DFT results

compound; symmetry; theory; B/G ratio; longitudinal wave speed c_L [km s⁻¹]; shear wave velocity [km s⁻¹]; v_m [km s⁻¹]; Θ_D [K]; κ_ph,min [W/m-K]
SrCaFe(PO4)2; P-1; r2SCAN+U; 2.18; 5.96; 3.18; 3.55; 453; 1.3